## BaYMgNbO6 [P1]
DFT (r2SCAN) results
remark: signs depend on the cell's orientation
ionic contribution to the clamped EO tensor element r33: -3.45 pm/V
ionic contribution to the clamped EO tensor element r21: 1.80 pm/V
ionic contribution to the clamped EO tensor element r62: 1.60 pm/V
ionic contribution to the clamped EO tensor element r22: 1.55 pm/V
ionic contribution to the clamped EO tensor element r43: -1.30 pm/V
ionic contribution to the clamped EO tensor element r51: 1.21 pm/V

## N2 Si1 Zn1 [I-42d, tetragonal]
DFT (r2SCAN) results
remark: signs depend on the cell's orientation
ionic contribution to the clamped EO tensor element r41: 0.22 pm/V

## Se4 Sn1 Sr3 [Pmm2, orthorhombic]
r2SCAN and r2SCAN+rVV10 results
remark: signs depend on the cell's orientation
ionic contribution to the clamped EO tensor element r51: 62.5 pm/V
ionic contribution to the clamped EO tensor element r13: 4.01 pm/V
ionic contribution to the clamped EO tensor element r33: 15.9 pm/V
ionic contribution to the clamped EO tensor element r42: 0.93 pm/V
ionic contribution to the clamped EO tensor element r23: 0.28 pm/V

## Bi1 Nb1 O6 Ti1 [P1, triclinic]
DFT (r2SCAN) results
remark: signs depend on the cell's orientation
ionic contribution to the clamped EO tensor element r13: -3.49 pm/V
ionic contribution to the clamped EO tensor element r42: -3.33 pm/V
ionic contribution to the clamped EO tensor element r22: 2.93 pm/V
ionic contribution to the clamped EO tensor element r23: -2.48 pm/V
ionic contribution to the clamped EO tensor element r32: 2.30 pm/V
ionic contribution to the clamped EO tensor element r63: 2.05 pm/V

## Se4 Te1 [Cc, monoclinic]
r2SCAN and r2SCAN+rVV10 results
remark: signs depend on the cell's orientation
ionic contribution to the clamped EO tensor element r33: 12.8 pm/V
ionic contribution to the clamped EO tensor element r53: -8.38 pm/V
ionic contribution to the clamped EO tensor element r11: -8.42 pm/V
ionic contribution to the clamped EO tensor element r31: -6.58 pm/V
ionic contribution to the clamped EO tensor element r62: -4.75 pm/V
ionic contribution to the clamped EO tensor element r13: -4.18 pm/V

## P2 Rh1 Si3 [P1, triclinic]
DFT (r2SCAN) results
remark: signs depend on the cell's orientation
ionic contribution to the clamped EO tensor element r33: 0.03 pm/V
ionic contribution to the clamped EO tensor element r53: 0.11 pm/V
ionic contribution to the clamped EO tensor element r31: -0.06 pm/V
ionic contribution to the clamped EO tensor element r12: 0.13 pm/V
ionic contribution to the clamped EO tensor element r32: -0.01 pm/V
ionic contribution to the clamped EO tensor element r43: 0.04 pm/V

## α-Na2S2 [P-62m, hexagonal]
DFT (r2SCAN) results
remark: signs depend on the cell's orientation
ionic contribution to the clamped EO tensor element r11: 0.00 pm/V

## O11 Pb9 Ti1 [P4, tetragonal]
r2SCAN and r2SCAN+rVV10 results
remark: signs depend on the cell's orientation
ionic contribution to the clamped EO tensor element r33: -0.17 pm/V
ionic contribution to the clamped EO tensor element r51: 0.58 pm/V
ionic contribution to the clamped EO tensor element r13: -0.19 pm/V
ionic contribution to the clamped EO tensor element r41: -0.20 pm/V

## C1 Ca1 F1 O3 Rb1 [P-62m, hexagonal]
DFT (r2SCAN) results
remark: signs depend on the cell's orientation
ionic contribution to the clamped EO tensor element r11: -1.34 pm/V

## Ba5 In4 S7 Te4 [Imm2, orthorhombic]
r2SCAN and r2SCAN+rVV10 results
remark: signs depend on the cell's orientation
ionic contribution to the clamped EO tensor element r23: -1.06 pm/V
ionic contribution to the clamped EO tensor element r42: -0.66 pm/V
ionic contribution to the clamped EO tensor element r33: 0.19 pm/V
ionic contribution to the clamped EO tensor element r13: -0.53 pm/V
ionic contribution to the clamped EO tensor element r51: -0.45 pm/V

## ordered Cd0.8Zn0.2Se [R3m, rhombohedral]
r2SCAN and r2SCAN+rVV10 results
remark: signs depend on the cell's orientation
ionic contribution to the clamped EO tensor element r33: -0.62 pm/V
ionic contribution to the clamped EO tensor element r22: 0.58 pm/V
ionic contribution to the clamped EO tensor element r51: 0.42 pm/V
ionic contribution to the clamped EO tensor element r13: 0.24 pm/V

## Al1 O4 P1 [P21, monoclinic]
DFT (r2SCAN) results
remark: signs depend on the cell's orientation
ionic contribution to the clamped EO tensor element r61: -0.06 pm/V
ionic contribution to the clamped EO tensor element r12: 0.01 pm/V
ionic contribution to the clamped EO tensor element r52: 0.11 pm/V
ionic contribution to the clamped EO tensor element r63: 0.02 pm/V

## As1 P1 Si1 Zn1 [Cc, monoclinic]
DFT (r2SCAN) results
remark: signs depend on the cell's orientation
ionic contribution to the clamped EO tensor element r23: 0.23 pm/V
ionic contribution to the clamped EO tensor element r13: -0.23 pm/V
ionic contribution to the clamped EO tensor element r42: 0.24 pm/V
ionic contribution to the clamped EO tensor element r51: -0.24 pm/V
ionic contribution to the clamped EO tensor element r11: 0.03 pm/V
ionic contribution to the clamped EO tensor element r21: 0.10 pm/V

## ordered Mg0.5Zn0.5Se0.5S0.5 [R3m, rhombohedral]
DFT (r2SCAN) results
remark: signs depend on the cell's orientation
ionic contribution to the clamped EO tensor element r22: 0.01 pm/V
ionic contribution to the clamped EO tensor element r33: -0.09 pm/V
ionic contribution to the clamped EO tensor element r13: -0.15 pm/V
ionic contribution to the clamped EO tensor element r51: 0.17 pm/V

## Ag3AsS4 [Pmn21]
DFT (r2SCAN) results
remark: signs depend on the cell's orientation
ionic contribution to the clamped EO tensor element r33: 2.28 pm/V
ionic contribution to the clamped EO tensor element r23: -0.81 pm/V
ionic contribution to the clamped EO tensor element r42: -0.71 pm/V
ionic contribution to the clamped EO tensor element r13: -2.32 pm/V
ionic contribution to the clamped EO tensor element r51: -1.16 pm/V

## ordered Mg0.5Hg0.25Zn0.25S [I-42m, tetragonal]
DFT (r2SCAN) results
remark: signs depend on the cell's orientation
ionic contribution to the clamped EO tensor element r63: 2.60 pm/V
ionic contribution to the clamped EO tensor element r41: 1.21 pm/V

## Al2 O4 Sr1 [P21, monoclinic]
DFT (r2SCAN) results
remark: signs depend on the cell's orientation
ionic contribution to the clamped EO tensor element r22: 1.05 pm/V
ionic contribution to the clamped EO tensor element r32: 0.48 pm/V
ionic contribution to the clamped EO tensor element r52: -0.36 pm/V
ionic contribution to the clamped EO tensor element r12: 0.39 pm/V
ionic contribution to the clamped EO tensor element r61: -0.29 pm/V
ionic contribution to the clamped EO tensor element r43: 0.01 pm/V

## La3 O6 Sc1 [Cmc21, orthorhombic]
DFT (r2SCAN) results
remark: signs depend on the cell's orientation
ionic contribution to the clamped EO tensor element r33: 2.72 pm/V
ionic contribution to the clamped EO tensor element r23: -1.98 pm/V
ionic contribution to the clamped EO tensor element r51: -0.94 pm/V
ionic contribution to the clamped EO tensor element r13: -0.93 pm/V
ionic contribution to the clamped EO tensor element r42: -0.69 pm/V

## F1 Ge4 Na5 Nd4 O16 [I-4, tetragonal]
DFT (r2SCAN) results
remark: signs depend on the cell's orientation
ionic contribution to the clamped EO tensor element r63: 0.65 pm/V
ionic contribution to the clamped EO tensor element r41: 0.27 pm/V
ionic contribution to the clamped EO tensor element r13: -0.38 pm/V
ionic contribution to the clamped EO tensor element r51: 0.11 pm/V

## Al2 O7 Si1 Sr2 [P21, monoclinic]
DFT (r2SCAN) results
remark: signs depend on the cell's orientation
ionic contribution to the clamped EO tensor element r43: -0.18 pm/V
ionic contribution to the clamped EO tensor element r12: 0.15 pm/V
ionic contribution to the clamped EO tensor element r41: -0.11 pm/V
ionic contribution to the clamped EO tensor element r22: 0.00 pm/V
ionic contribution to the clamped EO tensor element r32: 0.19 pm/V
ionic contribution to the clamped EO tensor element r52: -0.03 pm/V

## Ca3Al3TaSi2O14 [P321]
DFT (r2SCAN) results
remark: signs depend on the cell's orientation
ionic contribution to the clamped EO tensor element r11: 0.60 pm/V
ionic contribution to the clamped EO tensor element r41: -0.06 pm/V

## F5 N2 Nb1 [Imm2, orthorhombic]
r2SCAN and r2SCAN+rVV10 results
remark: signs depend on the cell's orientation
ionic contribution to the clamped EO tensor element r23: 2.04 pm/V
ionic contribution to the clamped EO tensor element r13: 1.28 pm/V
ionic contribution to the clamped EO tensor element r33: 2.08 pm/V
ionic contribution to the clamped EO tensor element r42: 0.28 pm/V
ionic contribution to the clamped EO tensor element r51: -0.30 pm/V